{"formula": "Ba2IrNi", "sg": "No. 160", "xc": "DFT-LDA", "total magnetic moment [μB per formula unit]": 0.00}
{"formula": "Sc3CoNi2", "sg": "No. 123", "xc": "rev-vdW-DF2", "total magnetic moment [μB per formula unit]": 0.26}
{"formula": "Rb3Li2CuMg2ZnTeS5", "sg": "Imm2", "xc": "r2SCAN+rVV10", "total magnetic moment [μB per formula unit]": 0.00}
{"formula": "Al(OH)2F", "sg": "No. 2", "xc": "rev-vdW-DF2", "total magnetic moment [μB per formula unit]": 0.00}